We ran r2SCAN+rVV10 shifted to the HSE06 gap on Ba<sub>3</sub>P<sub>4</sub>Sn (space group No. 62) and found that its refractive index at 589 nm (along a) is 3.79, its refractive index at 589 nm (along b) is 2.71 and its refractive index at 589 nm (along c) is 3.57.